Simulation summary

[HSE06 hybrid DFT] amorphous Si2N2O, point defect Ru(Si), site-averaged (remark: this method missed its lab check in oxides; a learned potential made the glass): vertical level above valence band (charge +2 to +1) = 0.24 eV, vertical level below conduction band (charge +2 to +1) = 4.57 eV, vertical level above valence band (charge +1 to 0) = 1.68 eV, vertical level below conduction band (charge +1 to 0) = 3.00 eV, vertical level above valence band (charge 0 to +1) = 0.33 eV, vertical level below conduction band (charge 0 to +1) = 4.46 eV